DFT results

We ran Tersoff (force field) on BC8 germanium and found that its conventional cell volume (16 atoms) is 335.6 Å³.
We ran LDA on barium tin oxide (Ba3Sn2O7) (I4/mmm, no. 139) and found that its conventional cell volume is 362.2 Å³ and its number of atoms in the cell is 24.
We ran r2SCAN+U+rVV10 on NaTiCl3 (Fddd) and found that its unit cell volume (Z = 16) is 1895 Å³.
We ran r2SCAN+rVV10 on copper bismuth oxide (Cu4Bi2O) (Amm2, no. 38) and found that its volume of the unit cell is 463.7 Å³, its number of formula units Z is 4 and its volume per atom is 16.56 Å³.
We ran MACE-MPA-0 (machine-learned potential) on MgPbHfTiO6 (R3m, no. 160) and found that its volume of the conventional unit cell (hexagonal axes) is 400.8 Å³ and its number of formula units Z is 3.
When HfZrGeP (R3m, no. 160) is calculated with MS-B86bl, the cell volume (hexagonal axes, Z = 3) is 229.9 Å³.
We ran PET-OMat-S (machine-learned potential) on PtNiGeSi (P21, no. 4) and found that its cell volume (8 atoms) is 115.3 Å³.
When La2Au4ZnCd3 intermetallic (C222, no. 21) is calculated with r2SCAN+D3(BJ)-ATM, the unit-cell volume (20 atoms) is 450.6 Å³.
We ran r²SCAN on ZrTi3 intermetallic (P63/mmc, no. 194) and found that its volume of the unit cell is 150.8 Å³, its number of formula units Z is 2 and its volume per atom is 18.85 Å³.
When zinc lead manganese oxide (Zn2PbMnO6) (R3, no. 146) is calculated with PET-OMat-S+D3(BJ) (machine-learned potential), the unit cell volume (hexagonal axes) is 336.1 Å³ and the number of formula units Z is 3.
We ran r²SCAN on Mo2Ga3 intermetallic (P4/m, no. 83) and found that its conventional cell volume is 151.6 Å³ and its number of atoms in the cell is 10.
We ran PBEsol on B1 lead(II) selenide and found that its unit cell volume (Z = 4) is 227.3 Å³.